- BiIrTi (F-43m): r²SCAN lowest optical phonon at the zone centre (negative if imaginary) 164.0 cm⁻¹, mean linear thermal expansion coefficient at 300 K 7.428 10⁻⁶/K, mean Grüneisen parameter at 300 K 1.775, heat capacity at constant pressure at 300 K 71.73 J/(mol K), entropy at 298.15 K 106.23 J/(mol K)
- Pt6SrB2 (P6/mmm): r²SCAN energy above hull 0.0 meV/atom, cohesive energy 5.98 eV/atom, states at Fermi level 0.28 per eV per atom, unenhanced Sommerfeld coefficient 5.94 mJ/(mol K²), density 14.07 g/cm³, formation energy with spin-orbit coupling -0.573 eV/atom
- IrV6Ge (Pm-3): r²SCAN energy above hull 22 meV/atom, cohesive energy 5.33 eV/atom, states at Fermi level 0.99 per eV per atom, unenhanced Sommerfeld coefficient 18.64 mJ/(mol K²), density 8.85 g/cm³, formation energy with spin-orbit coupling -0.458 eV/atom
- Mg4Pd4Pt5 (I4/m): r²SCAN energy above hull 25 meV/atom, cohesive energy 4.58 eV/atom, states at Fermi level 0.49 per eV per atom, unenhanced Sommerfeld coefficient 15.1 mJ/(mol K²), density 12.49 g/cm³, formation energy with spin-orbit coupling -0.583 eV/atom
- Cu3Zn (Pm-3m): r²SCAN energy above hull 0.0 meV/atom, cohesive energy 3.36 eV/atom, states at Fermi level 0.28 per eV per atom, unenhanced Sommerfeld coefficient 2.64 mJ/(mol K²), density 8.93 g/cm³
- Rh3FeSc4 (I4/mmm): PBEsol+DMFT electronic heat capacity coefficient γ 8.536 mJ/(mol K²)
- Pt2CoV (P4/mmm): r²SCAN energy above hull 30 meV/atom, cohesive energy 5.62 eV/atom, states at Fermi level 0.69 per eV per atom, unenhanced Sommerfeld coefficient 6.52 mJ/(mol K²), density 15.06 g/cm³, formation energy with spin-orbit coupling -0.422 eV/atom
- InRuCa3P4 (Cmc2_1): PET-MAD, harmonic, on a structure that the potential relaxed and DFT didn't ratio of the lowest phonon gap's upper edge to its lower (1 if there is no gap) by a learned potential 1.06, zero-point energy by a learned potential 37.5 meV per atom, vibrational entropy at 298 K by a learned potential 267.3 J/(mol K)